{"formula": "full-Heusler Co2MnGe", "case": "(110)-oriented surface, Co2MnGe termination above Co2MnGe", "xc": "r2SCAN", "work function φ [eV]": 4.63}
{"formula": "lanthanum gallium oxide La3GaO", "sg": "Pm-3m, cubic", "case": "(110)-oriented surface, half a layer of La termination above LaGaO", "xc": "r²SCAN+rVV10", "Δz of surface La (positive away from the slab center) [angstrom]": -0.37}
{"formula": "Sc-Ni-Au compound Sc3Ni2Au", "sg": "P4/mmm, tetragonal", "xc": "r2SCAN", "electric field gradient (EFG) Vzz at nickel nuclei [×10²¹ V/m²]": 0.08, "Ni quadrupolar asymmetry parameter ηQ": 0.00, "absolute value of the nuclear quadrupole coupling constant of nickel [MHz]": 0.303, "highest NQR transition frequency for Ni [MHz]": 0.152}
{"formula": "CuSbF6 (copper(I) hexafluoroantimonate)", "sg": "Fm-3m, cubic", "xc": "r2SCAN", "incompressibility [GPa]": 61}
{"formula": "cubic SiGe(110) with a monoclinic Al2O3(100) overlayer", "xc": "r²SCAN+rVV10 with HSE06 band edges", "valence-band edge of Al2O3 above that of SiGe [eV]": -3.60, "conduction-band edge of Al2O3 above that of SiGe [eV]": 2.03}
{"formula": "magnesium tungsten boride MgWB4", "sg": "Immm, orthorhombic", "xc": "r2SCAN", "plasma frequency [eV]": 4.42, "square root of the mean-square Fermi velocity [×10⁵ m/s]": 6.00, "electrical resistivity times electron MFP [×10⁻¹⁶ Ω m²]": 16.6, "ωp,min [eV]": 3.13, "maximum plasma frequency [eV]": 4.98, "product of resistivity and electron mean free path along the most favourable axis [×10⁻¹⁶ Ω m²]": 13.3}
{"formula": "iron gallium oxide Fe9Ga7O24", "sg": "P1, triclinic", "xc": "r2SCAN", "magnetization M [Bohr magnetons per atom]": 0.12}
{"formula": "Th3Cd2C", "sg": "Cmmm", "case": "(041) surface", "xc": "r2SCAN", "work function φ [eV]": 3.06}